When EuMg2Sb2 in P-3m1 is calculated with PBE0, the calculated band gap Eg is 1.78 eV.
When CuPd₄Co in P4/mmm, tetragonal is calculated with r²SCAN, the optical absorption per unit volume of a small spherical particle in water between 400 and 700 nm is 17 μm²/μm³ and the optical absorption per unit volume of a small spherical particle in water between 700 and 1350 nm is 3.2 μm²/μm³.
When Pt₃TiSc₂ in Immm, orthorhombic is calculated with GGA-PBEsol, the shear modulus G is 54 GPa and the Young's modulus is 146 GPa.
When C₁₄H₈O₂ in P2₁/c, monoclinic is calculated with r²SCAN, the calculated band gap Eg is 2.35 eV.